Simulation summary

At the PET-OMAD-S (machine-learned potential) level, trigonal C₆NbSi₅ in P3m1 shows a volume of the conventional unit cell (12 atoms) of 131.5 Å³. At the r2SCAN level, orthorhombic CFe₂ in Pnnm shows a cell volume (6 atoms) of 56.76 Å³. At the r2SCAN level, tetragonal I₄Ta in P4/mcc shows a volume of the unit cell of 457.0 Å³, a number of formula units Z of 2 and a volume per atom of 45.70 Å³. According to r²SCAN+rVV10, elpasolite Cl₆Cs₂LiY has a cell volume of 1120 Å³ and a number of atoms in the cell of 40.